DFT results

eta-Hf3N2 | r²SCAN | bare conduction-electron plasma energy Ep: 3.62 eV | minimum unscreened ħω_p over polarizations: 3.24 eV | lowest plasmon energy: 18.64 eV | −Re(ε)/Im(ε) at a wavelength of 633 nm: 0.07 | fraction of incident sunlight absorbed by an opaque specimen: 46 % | luminous transmittance T_lum for a 10 nm thin film: 32 %
Nd2Ni2Al (Immm) | r²SCAN | bare conduction-electron plasma energy Ep: 3.70 eV | minimum unscreened ħω_p over polarizations: 3.35 eV | lowest plasmon energy: 13.08 eV | −Re(ε)/Im(ε) at a wavelength of 633 nm: 0.10 | fraction of incident sunlight absorbed by an opaque specimen: 39 % | luminous transmittance T_lum for a 10 nm thin film: 21 %
rhombohedral intermetallic LaCoNi2 (R3m) | r²SCAN | bare conduction-electron plasma energy Ep: 3.49 eV | minimum unscreened ħω_p over polarizations: 2.17 eV | lowest plasmon energy: 9.01 eV | −Re(ε)/Im(ε) at a wavelength of 633 nm: 0.06 | fraction of incident sunlight absorbed by an opaque specimen: 39 % | luminous transmittance T_lum for a 10 nm thin film: 25 %
tetragonal intermetallic UNiGa5 (P4/mmm) | r²SCAN | bare conduction-electron plasma energy Ep: 3.73 eV | minimum unscreened ħω_p over polarizations: 2.26 eV | lowest plasmon energy: 14.81 eV | fraction of incident sunlight absorbed by an opaque specimen: 41 % | luminous transmittance T_lum for a 10 nm thin film: 17 % | width of the hyperbolic region: 0.00 eV
hexagonal intermetallic Ti3Ni2RhGa3 (P-62m) | r²SCAN | bare conduction-electron plasma energy Ep: 2.35 eV | minimum unscreened ħω_p over polarizations: 1.34 eV | lowest plasmon energy: 14.69 eV | fraction of incident sunlight absorbed by an opaque specimen: 46 % | luminous transmittance T_lum for a 10 nm thin film: 16 % | width of the hyperbolic region: 0.00 eV
monoclinic Ni3Sb2Se2 (C2/m) | r²SCAN | bare conduction-electron plasma energy Ep: 3.59 eV | minimum unscreened ħω_p over polarizations: 2.92 eV | lowest plasmon energy: 19.05 eV | −Re(ε)/Im(ε) at a wavelength of 633 nm: 0.05 | fraction of incident sunlight absorbed by an opaque specimen: 43 % | luminous transmittance T_lum for a 10 nm thin film: 25 %
orthorhombic Ca2CuSb2 (calcium copper antimonide) (Cmc21) | r²SCAN+rVV10 | bare conduction-electron plasma energy Ep: 2.54 eV | minimum unscreened ħω_p over polarizations: 1.93 eV | lowest plasmon energy: 1.32 eV | transparency bandwidth above the plasmon resonance: 0.00 eV | fraction of incident sunlight absorbed by an opaque specimen: 64 % | luminous transmittance T_lum for a 10 nm thin film: 60 %
Mg2Ni2Ga (Immm) | r²SCAN | bare conduction-electron plasma energy Ep: 6.01 eV | minimum unscreened ħω_p over polarizations: 4.61 eV | lowest plasmon energy: 14.39 eV | −Re(ε)/Im(ε) at a wavelength of 633 nm: 0.16 | fraction of incident sunlight absorbed by an opaque specimen: 37 % | luminous transmittance T_lum for a 10 nm thin film: 31 %
cubic Fr2RbZnF6 (francium rubidium zinc fluoride) (Fm-3m) | r²SCAN | bare conduction-electron plasma energy Ep: 1.06 eV | lowest plasmon energy: 0.72 eV | transparency bandwidth above the plasmon resonance: 0.40 eV | fraction of incident sunlight absorbed by an opaque specimen: 91 % | luminous transmittance T_lum for a 10 nm thin film: 91 % | mean imaginary dielectric constant ε₂ due to interband transitions at wavelengths of 800 to 2500 nm: 0.46
FrInPb (P4/nmm) | r²SCAN | bare conduction-electron plasma energy Ep: 3.18 eV | minimum unscreened ħω_p over polarizations: 0.83 eV | lowest plasmon energy: 7.62 eV | fraction of incident sunlight absorbed by an opaque specimen: 52 % | luminous transmittance T_lum for a 10 nm thin film: 32 % | width of the hyperbolic region: 0.57 eV
tetragonal intermetallic Ba2Ag4GaSn3 (P-4m2) | r²SCAN | bare conduction-electron plasma energy Ep: 4.71 eV | minimum unscreened ħω_p over polarizations: 3.97 eV | lowest plasmon energy: 10.77 eV | −Re(ε)/Im(ε) at a wavelength of 633 nm: 0.66 | fraction of incident sunlight absorbed by an opaque specimen: 38 % | luminous transmittance T_lum for a 10 nm thin film: 47 %
orthorhombic intermetallic Mo2IrPt (Pmm2) | r²SCAN | bare conduction-electron plasma energy Ep: 5.80 eV | minimum unscreened ħω_p over polarizations: 4.64 eV | lowest plasmon energy: 13.01 eV | fraction of incident sunlight absorbed by an opaque specimen: 38 % | luminous transmittance T_lum for a 10 nm thin film: 12 % | width of the hyperbolic region: 0.00 eV
orthorhombic intermetallic VWMo (Amm2) | r²SCAN | bare conduction-electron plasma energy Ep: 6.37 eV | minimum unscreened ħω_p over polarizations: 5.91 eV | lowest plasmon energy: 10.96 eV | −Re(ε)/Im(ε) at a wavelength of 633 nm: 0.05 | fraction of incident sunlight absorbed by an opaque specimen: 35 % | luminous transmittance T_lum for a 10 nm thin film: 16 %
cubic intermetallic TcBe22 (Fd-3m) | r²SCAN | bare conduction-electron plasma energy Ep: 3.70 eV | fraction of incident sunlight absorbed by an opaque specimen: 44 % | luminous transmittance T_lum for a 10 nm thin film: 19 % | mean imaginary dielectric constant ε₂ due to interband transitions at wavelengths of 800 to 2500 nm: 32
La3RuC3 (Cmcm) | r²SCAN | bare conduction-electron plasma energy Ep: 1.96 eV | minimum unscreened ħω_p over polarizations: 1.39 eV | lowest plasmon energy: 12.21 eV | fraction of incident sunlight absorbed by an opaque specimen: 55 % | luminous transmittance T_lum for a 10 nm thin film: 30 % | width of the hyperbolic region: 0.00 eV
hexagonal intermetallic BaPt2Zn3 (P6/mmm) | r²SCAN | bare conduction-electron plasma energy Ep: 5.55 eV | minimum unscreened ħω_p over polarizations: 4.32 eV | lowest plasmon energy: 10.05 eV | −Re(ε)/Im(ε) at a wavelength of 633 nm: 1.0 | fraction of incident sunlight absorbed by an opaque specimen: 34 % | luminous transmittance T_lum for a 10 nm thin film: 48 %